{"formula": "TaCo", "sg": "Pm-3m", "xc": "DFT-r2SCAN", "remark": "not the ground state", "magnetic moment per formula unit [μB]": 1.84}
{"formula": "SrBi3", "sg": "C2/m, No. 12", "xc": "DFT-r2SCAN", "magnetic moment per formula unit [μB]": 0.00}
{"formula": "Fe2PtNiSi4", "sg": "Amm2, No. 38", "xc": "DFT-PBEsol", "remark": "another spin order may be lower", "magnetic moment per formula unit [μB]": 2.24}
{"formula": "In4Sb2S9", "sg": "P21/m", "xc": "HSE06+D3", "magnetic moment per formula unit [μB]": 0.00}
{"formula": "Ca4CrCo2C5", "sg": "C2/m", "xc": "DFT-r2SCAN", "magnetic moment per formula unit [μB]": 0.00}
{"formula": "Sr4MnTaO8", "sg": "Cmmm", "xc": "DFT-r2SCAN", "magnetic moment per formula unit [μB]": 0.00}
{"formula": "Y2Ti3Ge4", "sg": "P2_1/c, No. 14", "xc": "DFT-r2SCAN", "magnetic moment per formula unit [μB]": 2.35}
{"formula": "Na3YMn2O6", "sg": "P-1", "xc": "r²SCAN+U+rVV10", "magnetic moment per formula unit [μB]": 0.00}
{"formula": "Cs2Te3", "sg": "Cmc2_1, No. 36", "xc": "r²SCAN+rVV10", "magnetic moment per formula unit [μB]": 0.00}
{"formula": "CoRhPd4", "sg": "C2/m, No. 12", "xc": "DFT-r2SCAN", "magnetic moment per formula unit [μB]": 4.95}
{"formula": "Ni7Pt25", "sg": "R-3m, No. 166", "xc": "DFT-r2SCAN", "remark": "the magnetic order is undecided", "magnetic moment per formula unit [μB]": 12.77}
{"formula": "Pb2Gd2O7", "sg": "Fd-3m, No. 227", "xc": "DFT-r2SCAN", "magnetic moment per formula unit [μB]": 0.00}
{"formula": "AlGe8As", "sg": "R3m", "xc": "r²SCAN+rVV10", "magnetic moment per formula unit [μB]": 0.00}
{"formula": "LiAu3Bi2", "sg": "R-3m, No. 166", "xc": "DFT-r2SCAN", "magnetic moment per formula unit [μB]": 0.00}
{"formula": "KBa4Sr3Bi3Te3", "sg": "R3, No. 146", "xc": "r²SCAN+rVV10", "magnetic moment per formula unit [μB]": 0.00}
{"formula": "LiPdCrO4", "sg": "P4_122, No. 91", "xc": "r²SCAN+U", "magnetic moment per formula unit [μB]": 0.00}